Calculated properties

amorphous Al76Zr24 oxynitride with 40% N by r2SCAN+rVV10 (remark: a learned potential made the glass) => Cahill-Pohl minimum thermal conductivity at 300 K 1.3 W m⁻¹ K⁻¹, Cahill–Pohl κ_min in the high-temperature limit 1.7 W m⁻¹ K⁻¹, P-wave velocity VP 7.71 km/s, transverse sound speed cT 4.17 km/s
Sn₂InPt₂PdY₃ in Amm2, orthorhombic by r²SCAN => average interband contribution to Im(ε) in the 800–2500 nm range 20